Computed values

We ran r2SCAN+rVV10 on Rb2H2Se (C2/c) and found that its H quadrupolar coupling constant C_Q (absolute value) is 0.210 MHz, its highest NQR transition frequency for H is 0.158 MHz, its V_zz at the Se nucleus is -0.79 ×10²¹ V/m² and its asymmetry parameter η of the Se EFG tensor is 0.19.

We ran r2SCAN on NaCaDyF6 (P3) and found that its Ca quadrupolar coupling constant C_Q (absolute value) is 0.372 MHz and its highest NQR transition frequency for Ca is 0.080 MHz.

We ran r2SCAN+U on MnGaAlO4 (Cmcm) and found that its Ga quadrupolar coupling constant C_Q (absolute value) is 31.4 MHz, its highest NQR transition frequency for Ga is 16.8 MHz, its V_zz at the Al nucleus is 1.90 ×10²¹ V/m², its asymmetry parameter η of the Al EFG tensor is 0.54, its Al quadrupolar coupling constant C_Q (absolute value) is 6.73 MHz and its highest NQR transition frequency for Al is 1.92 MHz.

When Zr2Zn2InGa (P-6m2) is calculated with r2SCAN, the In quadrupolar coupling constant C_Q (absolute value) is 148 MHz, the highest NQR transition frequency for In is 24.6 MHz, the V_zz at the Ga nucleus is 4.25 ×10²¹ V/m², the asymmetry parameter η of the Ga EFG tensor is 0.00, the Ga quadrupolar coupling constant C_Q (absolute value) is 17.6 MHz and the highest NQR transition frequency for Ga is 8.79 MHz.

We ran r2SCAN on Nb2MoRh9 (P4/mmm) and found that its Mo quadrupolar coupling constant C_Q (absolute value) is 0.148 MHz and its highest NQR transition frequency for Mo is 0.044 MHz.

We ran r2SCAN on Na7Ta(SO4)6 (R-3) and found that its S quadrupolar coupling constant C_Q (absolute value) is 10.2 MHz and its highest NQR transition frequency for S is 5.09 MHz.

When KLuSe2 (R-3m) is calculated with r2SCAN+rVV10, the Lu quadrupolar coupling constant C_Q (absolute value) is 162 MHz, the highest NQR transition frequency for Lu is 34.7 MHz, the V_zz at the Se nucleus is -0.49 ×10²¹ V/m² and the asymmetry parameter η of the Se EFG tensor is 0.00.

When TaNb2Mn9 (R-3m) is calculated with r2SCAN, the Nb quadrupolar coupling constant C_Q (absolute value) is 13.5 MHz and the highest NQR transition frequency for Nb is 2.12 MHz.

We ran r2SCAN+rVV10 on Rb4H2IBr (P2/m) and found that its Br quadrupolar coupling constant C_Q (absolute value) is 29.5 MHz and its highest NQR transition frequency for Br is 14.9 MHz.

We ran r2SCAN on MgPt3Zn2 (P4/mmm) and found that its Zn quadrupolar coupling constant C_Q (absolute value) is 5.88 MHz and its highest NQR transition frequency for Zn is 1.76 MHz.

When Ca2CoIrO6 (P-1) is calculated with r2SCAN+U, the Co quadrupolar coupling constant C_Q (absolute value) is 92.9 MHz and the highest NQR transition frequency for Co is 19.7 MHz.

We ran r2SCAN on DyBi2O4Cl (P4/mmm) and found that its O quadrupolar coupling constant C_Q (absolute value) is 4.05 MHz and its highest NQR transition frequency for O is 1.08 MHz.